DFT results

Ca4 Cd1 Mg1 Sb4 [Cm, No. 8] | r2SCAN+rVV10 | magnetic moment per atom: 0.00 μB/atom
Br1 Mo1 Se3 Ta1 [P3m1, No. 156] | r2SCAN+D4 | magnetic moment per atom: 0.00 μB/atom
Cs2 Mg1 O4 Si1 [I-4, No. 82] | DFT-r2SCAN | magnetic moment per atom: 0.00 μB/atom
davemaoite (calcium metasilicate) [Pm-3m, No. 221] | r2SCAN0 | magnetic moment per atom: 0.00 μB/atom
Al1 Ba1 Ca1 F7 [P-421m, No. 113] | DFT-r2SCAN | magnetic moment per atom: 0.00 μB/atom
Li2PtCl6 [P-31m] | vdW-DF-cx | magnetic moment per atom: 0.00 μB/atom
Cs3Mg2Cl7 [I4/mmm] | DFT-HSE06 | magnetic moment per atom: 0.00 μB/atom
N2 Sr1 Zr1 [I-42d, No. 122] | DFT-r2SCAN | magnetic moment per atom: 0.00 μB/atom
Ba2 N2 Zn1 [I4/mmm, No. 139] | r2SCAN+rVV10 | magnetic moment per atom: 0.00 μB/atom
K1 O5 P1 Tc1 [C2/c, No. 15] | DFT-r2SCAN | magnetic moment per atom: 0.00 μB/atom
LuThP2 [P4/mmm] | DFT-r2SCAN | magnetic moment per atom: 0.00 μB/atom
Au2 Sc1 Si2 Zr1 [P-6m2, No. 187] | DFT-r2SCAN | magnetic moment per atom: 0.00 μB/atom
YMg2Ni9 [R-3m] | DFT-r2SCAN | magnetic moment per atom: 0.27 μB/atom
Pt2 Sn3 Sr3 [P-62m, No. 189] | DFT-r2SCAN | magnetic moment per atom: 0.00 μB/atom
Mg1 P2 Zn2 [P42/nmc, No. 137] | LAK | magnetic moment per atom: 0.00 μB/atom
Nb4NiGa [P4/mcc] | DFT-r2SCAN | magnetic moment per atom: 0.00 μB/atom
A15 Nb3Pt | DFT-PBE | magnetic moment per atom: 0.00 μB/atom
DyGa2 [P6/mmm] | DFT-PBE | magnetic moment per atom: 1.59 μB/atom
K1 Mg2 Si2 [I4/mmm, No. 139] | DFT-PBE | magnetic moment per atom: 0.00 μB/atom
B1 In1 O5 Sn1 [Cmc21, No. 36] | DFT-r2SCAN | magnetic moment per atom: 0.00 μB/atom
LaGdNi2 [Amm2] | DFT-r2SCAN | magnetic moment per atom: 1.86 μB/atom
Cs1 O2 Sb1 [P-4, No. 81] | DFT-r2SCAN | magnetic moment per atom: 0.00 μB/atom
molybdenum trioxide [I4mm, No. 107] | r2SCAN+D4 | magnetic moment per atom: 0.00 μB/atom
Ti2Cu5In [R-3m] | DFT-r2SCAN | magnetic moment per atom: 0.00 μB/atom